GFN1-xTB (tight binding) gives Mo2SSe3 (P3m1) (remark: doubtful: it relaxed to a cell whose proportions differ from the given one's by over 8%) a unit-cell volume of 117.6 Å³, a number of formula units Z of 1 and a volume per atom of 19.60 Å³.
rVV10 predicts that hawleyite (CdS) has a unit-cell volume (8 atoms) of 209.0 Å³.
EAM (force field) predicts that rhombohedral NiAl (No. 166) has a unit-cell volume (hexagonal axes, Z = 3) of 73.42 Å³.
r²SCAN predicts that orthorhombic Ba2Pt2Cu (No. 64) has a unit-cell volume of 498.2 Å³, a number of formula units Z of 4 and a volume per atom of 24.91 Å³.
GGA-PBEsol gives monoclinic Sn5HgSe6 (No. 12) a unit-cell volume of 616.9 Å³ and a number of atoms in the cell of 24.
HSE predicts that orthorhombic Bi2TiO5 (No. 36) has a unit-cell volume of 513.0 Å³ and a number of atoms in the cell of 32.
HSE gives tetragonal Nb7W (No. 139) a unit-cell volume (Z = 2) of 280.0 Å³.
r²SCAN predicts that trigonal Sm2O2Se (No. 164) has a unit-cell volume of 93.10 Å³ and a number of formula units Z of 1.
optB88-vdW predicts that orthorhombic IrBiTe (No. 31) has a unit-cell volume of 155.1 Å³, a number of formula units Z of 2 and a volume per atom of 25.86 Å³.
r²SCAN gives tetragonal TiTa2Al4 (No. 139) a unit-cell volume (Z = 2) of 237.6 Å³.
r²SCAN+U predicts that tetragonal Rb2VCl6 (No. 139) has a unit-cell volume of 493.9 Å³ and a number of formula units Z of 2.
r²SCAN predicts that hexagonal CsZnSb (No. 187) has a unit-cell volume (3 atoms) of 109.6 Å³.
r²SCAN gives orthorhombic ordered RuSb0.5P0.5 (No. 31) a unit-cell volume (8 atoms) of 127.0 Å³.
HSE predicts that tetragonal Tm4Si2O7S3 (No. 141) has a unit-cell volume (128 atoms) of 1782 Å³ and a volume per atom of 13.92 Å³.
GGA-PBE gives fcc Ti a unit-cell volume of 69.53 Å³ and a number of atoms in the cell of 4.
r²SCAN predicts that orthorhombic TcMn6Os (No. 38) has a unit-cell volume (Z = 2) of 221.1 Å³.